Simulation summary

compound, symmetry, method, states at the Fermi level [per eV per atom]
BiSb₂Se₄, #63, r²SCAN+rVV10, 0.45
Pd₃RhCa₂Ge₄, #115, r2SCAN, 0.42
Mn₈VHf₃, #156, r2SCAN, 0.47
ZnLa₃N, #127, r²SCAN+rVV10, 0.81
erbium metal (Er), #194, r2SCAN, 0.85
Mg₉Sc₂La, #166, r2SCAN, 0.81
IrTaHf₂, #123, r2SCAN, 0.75
BiBa₂Sb, #38, r²SCAN+rVV10, 0.25
ZnBa₃, #63, r²SCAN+rVV10, 0.77
RuV, #10, r2SCAN, 0.48
FeTbSi, #129, r2SCAN, 0.77
TiSnSe2, P63/mmc, r2SCAN, 0.40
AuRh₂Y₅, #140, r2SCAN, 0.60
Ga₄AuRh₅, #123, r2SCAN, 0.29
Au₅Sr₆P, #71, r2SCAN, 0.47
TaSnSe₂, #5, r2SCAN, 0.35
Ga₄InAg₄, #137, r2SCAN, 0.26
PtRhLa₄, #15, r2SCAN, 1.01
Ga₂Cu₃Sr₂, #12, r2SCAN, 0.50